Task: estimate the r2SCAN result for orthorhombic ZnPd2Si [Cmcm].
Answer: unit cell volume 227.7 Å³, number of formula units Z 4 and volume per atom 14.23 Å³

Task: estimate the HSE06 result for monoclinic Lu6Sr2O11 [C2/m].
Answer: cell volume V 1069 Å³, number of atoms in the cell 76 and volume per atom 14.06 Å³

Task: estimate the r²SCAN+SOC result for Zr3N [P6322].
Answer: unit cell volume (8 atoms) 146.5 Å³

Q: What does PBEsol give for cubic Sc4C3 [I-43d]?
A: The unit cell volume (28 atoms) is 364.0 Å³ and the volume per atom is 13.00 Å³.

Q: What does PBEsol give for zincblende magnesium sulphide?
A: The unit cell volume (Z = 4) is 180.2 Å³.

Q: What does HSEsol give for orthorhombic Cu16Cs16TeSe15 [Fmm2]?
A: The cell volume (192 atoms) is 6829 Å³ and the volume per atom is 35.57 Å³.

Task: estimate the PET-OMat-S (machine-learned potential) result for orthorhombic Al4Cu2NiAg [Pmmm].
Answer: cell volume V 110.1 Å³, number of atoms in the cell 8 and volume per atom 13.76 Å³

Task: estimate the revPBE result for orthorhombic hafnium monosilicide [Cmmm].
Answer: cell volume (Z = 2) 72.32 Å³

Task: estimate the PBEsol result for monoclinic AuAgAs2O4 [Pm].
Answer: unit cell volume (8 atoms) 113.3 Å³ and volume per atom 14.16 Å³

Task: estimate the r²SCAN+U result for monoclinic Mn3CaO6 [P21/c].
Answer: cell volume 872.0 Å³ and number of atoms in the cell 80

Q: What does HSE06 give for cubic GaCuYCa [F-43m]?
A: The volume of the conventional unit cell (Z = 4) is 365.5 Å³.

Q: What does SevenNet-0 (machine-learned potential) give for WCr5 [Cmmm]?
A: The volume of the conventional unit cell (Z = 2) is 148.8 Å³ and the volume per atom is 12.40 Å³.

Task: estimate the optB86b-vdW result for SnC2NH8I3 [Pm].
Answer: unit-cell volume 263.0 Å³ and number of atoms in the cell 15

Q: What does MACE-MPA-0 (machine-learned potential) give for tetragonal BiScCa2O6 [P4/mmm]?
A: The volume of the unit cell (10 atoms) is 143.2 Å³ and the volume per atom is 14.32 Å³.

Q: What does r2SCAN give for tetragonal chromium disilicide [I4/mmm]?
A: The unit cell volume is 69.66 Å³, the number of atoms in the cell is 6 and the volume per atom is 11.61 Å³.

Q: What does PET-OMat-S+D3(BJ) (machine-learned potential) give for tetragonal lithium aluminum selenide [I-42d]?
A: The unit cell volume (16 atoms) is 359.6 Å³.

Task: estimate the rVV10 result for orthorhombic SnZrS3Se [Pmn21].
Answer: cell volume 294.3 Å³, number of atoms in the cell 12 and volume per atom 24.52 Å³

Task: estimate the r2SCAN result for tetragonal Ag4Ti5 [P4/nmm].
Answer: cell volume V 308.0 Å³ and number of formula units Z 2

Task: estimate the LDA result for rhombohedral TlO3Cl [R3m].
Answer: volume of the conventional unit cell (hexagonal axes, Z = 3) 225.3 Å³

Task: estimate the PET-MAD-S 1.6+D3(BJ) (machine-learned potential) result for Au2Al2Se3Te [C2].
Answer: cell volume V 399.0 Å³ and number of atoms in the cell 16

Q: What does r2SCAN give for cubic InCuAg4 [F-43m]?
A: The volume of the conventional unit cell (24 atoms) is 450.1 Å³.

Q: What does EAM (force field) give for monoclinic Mo6Ti [C2/m]?
A: The unit cell volume (14 atoms) is 222.1 Å³ and the volume per atom is 15.87 Å³.

Q: What does Stillinger-Weber (force field) give for trigonal Cd12S9Te2Se [P31m]?
A: The unit cell volume (Z = 1) is 634.6 Å³.

Q: What does r²SCAN+rVV10 give for rhombohedral lutetium oxybromide [R-3m]?
A: The unit-cell volume (hexagonal axes) is 353.5 Å³ and the number of formula units Z is 6.